Within HSE06, Cu2PO4F [#15] is found to have a calculated energy band gap of 4.0 eV.
Within r2SCAN, Gd on Hf's site in amorphous HfO2 (mean over sites) (remark: the same calculation in HSE06 failed its lab check; a learned potential made the glass) is found to have a (0/1-) defect level above the top of the valence band of 0.53 eV.